Simulation summary

r2SCAN-D4 run on B-substituted siliceous ferrierite containing 0 Ge and charge-balanced by Cu finished: BE of N2 = 82.2 kJ/mol, BE of CO2 = 46.9 kJ/mol, mass density (ρ) = 1.99 g/cm3, pore limiting diameter = 3.3 Å